DFT results

Q: What does r2SCAN+rVV10 give for K5CuPoO2 [P4/mmm, No. 123]?
A: The energy above hull (E_hull) is 0.0 meV atom⁻¹, the cohesive energy (E_coh) is 3.07 eV/atom, the mass density is 3.21 g/cc and the ΔE_f with SOC is -1.167 eV/atom.